| crystal | space group | functional | result |
|---|---|---|---|
| strontium gold phosphide Sr$_2$Au$_3$P | Fmmm | r²SCAN | nearest neighbours (Au–P) 2.46 Å; nearest neighbours (Sr–Au) 3.28 Å |
| Ge1 N2 O1 Si1 | P2$_1$ | r²SCAN | nearest neighbours (Si–O) 1.62 Å; nearest neighbours (Si–N) 1.72 Å; nearest neighbours (Ge–O) 1.76 Å |
| CrP3O9 | P21/c | r2SCAN+U | nearest neighbours (P–O) 1.48 Å; nearest neighbours (Cr–O) 1.96 Å |
| intermetallic MgZr$_5$Zn$_6$ | Immm | r²SCAN | nearest neighbours (Zr–Zn) 2.82 Å; nearest neighbours (Mg–Zn) 2.83 Å |
| Nd1 S4 Si1 Tl1 | P2$_1$/m | r2SCAN+rVV10 | nearest neighbours (Si–S) 2.10 Å; nearest neighbours (Nd–S) 2.85 Å; nearest neighbours (Tl–S) 3.24 Å |
| strontium calcium gold phosphide SrCaAu$_2$P$_2$ | P$\bar{3}$m1 | r²SCAN | nearest neighbours (Au–P) 2.49 Å; nearest neighbours (Ca–Au) 3.14 Å; nearest neighbours (Sr–P) 3.27 Å |
| rubidium zinc ruthenium chloride RbZnRuCl$_6$ | P312 | r2SCAN+rVV10 | nearest neighbours (Ru–Cl) 2.37 Å; nearest neighbours (Zn–Cl) 2.45 Å; nearest neighbours (Rb–Cl) 3.23 Å |
| Cs5AgO2Se | P4/mmm | r2SCAN+rVV10 | nearest neighbours (Ag–O) 2.00 Å; nearest neighbours (Cs–O) 2.87 Å; nearest neighbours (Cs–Se) 3.82 Å |
| P2 S3 Te1 Y6 | C2/m | r²SCAN | nearest neighbours (Y–S) 2.70 Å; nearest neighbours (Y–P) 2.77 Å; nearest neighbours (Y–Te) 3.02 Å |
| intermetallic La$_8$Ir$_2$Pt$_3$ | C2/m | r²SCAN | nearest neighbours (La–Ir) 2.82 Å; nearest neighbours (La–Pt) 2.91 Å |
| KNaCaSn | F-43m | r²SCAN | nearest neighbours (K–Ca) 3.41 Å; nearest neighbours (K–Na) 3.41 Å; nearest neighbours (Na–Sn) 3.41 Å |
| Zr4NiGa3 | Pmm2 | r²SCAN | nearest neighbours (Ga–Ga) 2.51 Å; nearest neighbours (Ni–Ga) 2.52 Å; nearest neighbours (Zr–Ni) 2.66 Å; nearest neighbours (Zr–Ga) 2.79 Å |
| La4 N2 Pt1 Te2 | C2/m | r2SCAN+rVV10 | nearest neighbours (La–N) 2.23 Å; nearest neighbours (La–Pt) 2.94 Å; nearest neighbours (La–Te) 3.38 Å |
| titanium indium antimonide Ti$_8$In$_2$Sb | C2/m | r²SCAN | nearest neighbours (Ti–Ti) 2.81 Å; nearest neighbours (Ti–Sb) 2.85 Å; nearest neighbours (Ti–In) 2.88 Å |
| RuI3 | R-3 | r2SCAN+rVV10 | nearest neighbours (Ru–I) 2.67 Å |
| hafnium zirconium iridium antimonide Hf$_3$Zr$_3$IrSb$_2$ | P$\bar{6}$2m | r²SCAN | nearest neighbours (Hf–Ir) 2.66 Å; nearest neighbours (Zr–Sb) 3.00 Å |